| Formula | Symmetry | Case | Functional | Remark | Result |
|---|---|---|---|---|---|
| BiCu(PO4)2 | P21/m | - | r2SCAN | - | elastic constant (C44) 29.6 GPa; elastic constant (C55) 25.5 GPa; elastic constant (C66) 15.4 GPa; elastic constant (C15) 5.5 GPa; elastic constant (C25) 15.6 GPa; elastic constant (C35) 14.1 GPa |
| (102)-oriented chalcopyrite AgAlS$_{2}$ surface | - | S-terminated, with Ag$_{2}$Al$_{2}$S$_{2}$ beneath | r2SCAN | - | filled surface states above valence top 0.62 eV; tensile surface stress averaged over directions 0.3 N/m |
| rhombohedral MgAl$_{10}$O$_{16}$ | R3m, rhombohedral | hole transport | HSE06 with spin–orbit coupling | The holes are so heavy that they may hop rather than move in bands, which the calculation assumes | highest power factor over relaxation time (300 K) 11 ×10¹⁰ W/(m K² s); highest power factor over relaxation time (600 K) 10 ×10¹⁰ W/(m K² s); highest power factor over relaxation time (900 K) 11 ×10¹⁰ W/(m K² s) |
| Sc3RhIn2Al3 | P-62m | - | r2SCAN | - | electrons per atom (filled shells, In 5p) 2.6; band centre from the Fermi level (filled shells, In 5p) -2.37 eV; electrons per atom (filled shells, Al 3p) 2.3; band centre from the Fermi level (filled shells, Al 3p) -3.09 eV |
| orthorhombic Ba$_{2}$SnS$_{4}$ | Ama2, orthorhombic | - | r2SCAN+rVV10 and r2SCAN | - | mean longitudinal polar phonon 25 meV |
| cubic LiZrPtGa | F-43m, cubic | - | r2SCAN | - | mean electronic relative permittivity 16.38; long-wavelength refractive index (mean over directions) 4.047; birefringence (extraordinary less ordinary index) 0.000 |
| hexagonal BaPtZn | P6$_{3}$/mmc, hexagonal | - | r2SCAN | - | bulk modulus 58 GPa |
| Ag(001) on BAs(110) | - | - | r2SCAN+rVV10 | this method failed its lab check | work of separation 1.39 J/m²; work of adhesion (at most twice the metal's surface energy) 1.39 J/m²; contact angle 86 degrees |
| orthorhombic Ti$_{6}$Fe$_{5}$Ni | Cmmm, orthorhombic | - | r2SCAN | - | resistivity times mean free path along worst axis 14.9 ×10⁻¹⁶ Ω m²; spin polarisation of current 65 % |
| BiSe2 | C2/m | Se vacancy, site 4i at 0.42 0 0.04, in the growth that favours it most | r2SCAN+rVV10 with HSE06 band edges | - | formation energy with Fermi level at valence band top (charge 0) 0.82 eV |
| cubic LiMgAs | F-43m, cubic | - | r2SCAN with the gap of HSE06, with independent particles | - | highest principal refractive index at 532 nm 2.99 |
| LiPd2Al4 | R-3m | - | r2SCAN | - | nearest neighbours (Pd–Al) 2.54 Å; nearest neighbours (Li–Al) 2.65 Å |
| hexagonal TiCr$_{2}$AlC$_{2}$ | P6$_{3}$/mmc, hexagonal | - | r2SCAN | - | rms displacement along one axis at 0 K (Ti) 0.035 Å; rms displacement along one axis at 0 K (Cr) 0.037 Å; rms displacement along one axis at 0 K (Al) 0.051 Å; rms displacement along one axis at 0 K (C) 0.050 Å |
| tetragonal Cu$_{9}$In$_{2}$Ge | P4/mmm, tetragonal | (110) in-plane biaxial strain of +2%, no out-of-plane cell relaxation | r2SCAN | - | density of states within about 0.4 eV of the Fermi level 0.303 states/eV per atom; energy relative to the unstrained cell 9.549 meV/atom; mean in-plane stress, positive in tension 5.421 GPa |
| (100)-oriented tetragonal PuGa$_{6}$ surface | P4/nbm, tetragonal | terminated by half a layer of PuGa$_{2}$, with 2 Ga beneath | r2SCAN | - | moment within spheres of topmost atoms (Pu) 5.14 μB |
| monoclinic Sn$_{5}$CdSe$_{6}$ | C2/m, monoclinic | - | r2SCAN | - | volume 26.7 Å³/atom |
| elpasolite Cs$_{2}$NaErF$_{6}$ | - | absolute temperature 300 K | r2SCAN | - | frequency below which heat is carried (50%) 35 cm-1; frequency below which heat is carried (90%) 100 cm-1 |
| monoclinic Ca$_{3}$Ag$_{4}$Au$_{3}$ | P2$_{1}$/m, monoclinic | - | r2SCAN | - | volume 21.9 Å³/atom |
| cubic Mn$_{2}$RhGa | F-43m, cubic | neutral Rh-site vacancy (V$_{Rh}$), 32-atom supercell, referenced to the pure elements | PET-OMat-S (machine-learned potential) | not the ground state | formation energy 1.72 eV |
| Mg2ZnSeS2 | Cmc21 | electrons | r2SCAN with spin–orbit coupling | - | Seebeck coefficient at 300 K (doping 1e+18 per cm³) -309 μV/K; Seebeck coefficient at 300 K (doping 1e+19 per cm³) -132 μV/K; Seebeck coefficient at 300 K (doping 1e+20 per cm³) -35 μV/K |
| Bi2Se3 | P21/m | - | r2SCAN+rVV10 shifted to the HSE06 gap | - | calculated onset above band gap 0.17 eV; onset of direct absorption at 10 per μm 1.99 eV; direct absorption at 589 nm 17 per μm; efficiency of an ideal solar cell 0.5 μm thick by direct absorption 27.1 % |
| triclinic C$_{10}$H$_{21}$NO$_{7}$Zn | P-1, triclinic | - | r2SCAN+rVV10 | - | nearest neighbours (H–O) 0.99 Å; nearest neighbours (H–C) 1.09 Å; nearest neighbours (C–O) 1.25 Å; nearest neighbours (N–C) 1.47 Å; nearest neighbours (Zn–O) 1.96 Å |
| monoclinic Sc$_{3}$Co$_{2}$Sn$_{4}$ | C2/m, monoclinic | - | r2SCAN | - | plasma frequency 2.09 eV; rms Fermi velocity 2.75 ×10⁵ m/s; resistivity times mean free path 33.8 ×10⁻¹⁶ Ω m²; lowest plasma frequency 1.88 eV; highest plasma frequency 2.40 eV; resistivity times mean free path along best axis 26.7 ×10⁻¹⁶ Ω m² |
| Ni4RhCu3 | P2/c | - | r2SCAN | - | resistivity times mean free path along worst axis 12.9 ×10⁻¹⁶ Ω m²; spin polarisation of current 70 % |
| monoclinic CsTlBa$_{2}$V$_{2}$O$_{8}$ | P2$_{1}$, monoclinic | temperature: 300 | r2SCAN | - | lattice thermal conductivity along c at 300 K by the Boltzmann equation in r2SCAN 0.51 W/(m K) |
| orthorhombic Nb$_{2}$Pd | Fmmm, orthorhombic | (100) biaxial strain, ε = -0.5% | PBEsol | - | lowest optical phonon at the zone centre (negative if imaginary) 92.42 cm⁻¹ |
| cubic In$_{3}$AlAs$_{4}$ | P-43m, cubic | small hole polaron | r2SCAN+rVV10 | no self-trapped carrier was found | trapping energy 0.00 eV |
| rhombohedral Sc$_{4}$Co$_{2}$CuGa | R-3m, rhombohedral | - | r2SCAN | - | electrons per atom (filled shells, Ga 4s) 1.3; band centre from the Fermi level (filled shells, Ga 4s) -6.68 eV; electrons per atom (filled shells, Ga 4p) 2.9; band centre from the Fermi level (filled shells, Ga 4p) -2.21 eV |
| tetragonal Hf$_{5}$Cu$_{3}$ | P4/mmm, tetragonal | - | r2SCAN | - | bulk modulus 126 GPa |
| monoclinic Na$_{2}$PaU$_{2}$S$_{6}$ | C2/m, monoclinic | - | r2SCAN+rVV10 | - | field gradient Vzz (Na) -0.106 ×10²¹ V/m²; field gradient's asymmetry (Na) 0.11; quadrupole coupling size (Na) 0.267 MHz; highest NQR line (Na) 0.134 MHz |
| trigonal MgNi$_{2}$O$_{3}$ | P-3m1, trigonal | - | r2SCAN+U | - | volume 9.2 Å³/atom |
| monoclinic K$_{3}$CeY$_{2}$Se$_{6}$ | C2/m, monoclinic | absolute temperature 300 K | r2SCAN+rVV10 | - | lattice thermal conductivity 3.5 W/(m K); isotopically pure lattice thermal conductivity 3.6 W/(m K); lattice thermal conductivity in 100 nm grains 2.7 W/(m K); lattice thermal diffusivity 2.6 mm²/s; isochoric heat capacity 1.36 MJ/(m³ K); heat capacity weighted anharmonic linewidth percent of frequency 1.1 |